Calculated properties

r²SCAN+rVV10 predicts that NaHf$_{6}$N$_{7}$ [P$\bar{3}$m1] has a net magnetic moment of 0.00 μB per formula unit.
r²SCAN+rVV10 gives MgC2 [P42/mnm] a net magnetic moment of 0.00 μB per formula unit.
r2SCAN predicts that Mg3ZnO4 [Pmn21] has a net magnetic moment of 0.00 μB per formula unit.
rev-vdW-DF2 predicts that Bi$_{4}$As$_{2}$Te$_{3}$ [P$\bar{3}$m1] has a net magnetic moment of 0.00 μB per formula unit.
r2SCAN predicts that Cr$_{2}$SeS$_{2}$ [P1] has a net magnetic moment of 0.00 μB per formula unit.
r²SCAN+rVV10 gives Cs2CaHfTe4 [I-42m, #121] a net magnetic moment of 0.00 μB per formula unit.
r2SCAN predicts that Sr2MgSbO6 [Fm-3m] has a net magnetic moment of 1.0 μB per formula unit.
r²SCANh gives Rb$_{2}$HfGe$_{3}$O$_{9}$ [P6$_{3}$/m] a net magnetic moment of 0.00 μB per formula unit.
r2SCAN gives Bi$_{6}$VO$_{12}$ [R$\bar{3}$] a net magnetic moment of 0.00 μB per formula unit.
WC gives MnIr4 [I4/m] (remark: not the ground state) a net magnetic moment of 2.62 μB per formula unit.
HSE06 predicts that CuGe$_{7}$V$_{8}$O$_{32}$ [Cm] (remark: the magnetic order is undecided) has a net magnetic moment of 1.00 μB per formula unit.
r2SCAN predicts that TaRhNiMn [I$\bar{4}$m2] (remark: not the ground state) has a net magnetic moment of 3.82 μB per formula unit.
r²SCAN+U predicts that sodium iron(II) phosphate (NaFePO$_{4}$) [Pnma] has a net magnetic moment of 0.00 μB per formula unit.
r²SCAN+rVV10 gives RbSn$_{2}$Sb$_{2}$ [R$\bar{3}$m] a net magnetic moment of 0.00 μB per formula unit.
HSE06 gives Li2HgSnTe4 [I-4, #82] a net magnetic moment of 0.00 μB per formula unit.
LDA gives CrSn2O6 [P42/mnm] a net magnetic moment of 2.00 μB per formula unit.
r²SCAN+rVV10 gives PbSi$_{3}$Te$_{4}$ [Pm$\bar{3}$m] a net magnetic moment of 0.00 μB per formula unit.
r2SCAN predicts that K$_{9}$Ca$_{3}$Rh$_{4}$Si$_{4}$ [P4/mmm] has a net magnetic moment of 0.00 μB per formula unit.
r2SCAN gives PrAuSi [P6$_{3}$/mmc] (remark: 4f moments left out) a net magnetic moment of 0.00 μB per formula unit.
r2SCAN predicts that K$_{2}$Lu$_{2}$MnO$_{5}$ [R3m] has a net magnetic moment of 0.00 μB per formula unit.
optB88-vdW gives Fe$_{4}$Co$_{2}$NiPd [Pmma] (remark: another spin order may be lower) a net magnetic moment of 14.34 μB per formula unit.
vdW-DF-cx predicts that Rh3Ni7 [C2/m] has a net magnetic moment of 5.92 μB per formula unit.
PW91 gives CoCu$_{2}$Al [P4mm] a net magnetic moment of 0.22 μB per formula unit.
r²SCAN+rVV10 gives ZnGaPS [Pmm2] a net magnetic moment of 0.00 μB per formula unit.
r²SCAN+rVV10 gives Cu$_{5}$Ge [R32] a net magnetic moment of 0.00 μB per formula unit.
r2SCAN gives D022 Mn3Ga [I4/mmm] a net magnetic moment of 1.88 μB per formula unit.
r²SCAN+rVV10 gives HgBeSe2 [P3] a net magnetic moment of 0.00 μB per formula unit.
r2SCAN predicts that ZrCuSi [Pnma] has a net magnetic moment of 0.00 μB per formula unit.
r2SCAN gives RaBe$_{13}$ [Fm$\bar{3}$c] a net magnetic moment of 0.00 μB per formula unit.
r2SCAN gives BaAl$_{4}$O$_{7}$ [C2/c] a net magnetic moment of 0.00 μB per formula unit.
PBE predicts that FeIrNi$_{2}$ [Pmm2] (remark: another spin order may be lower) has a net magnetic moment of 4.19 μB per formula unit.
r²SCAN+rVV10 gives LaTeBr [P4/nmm] a net magnetic moment of 0.00 μB per formula unit.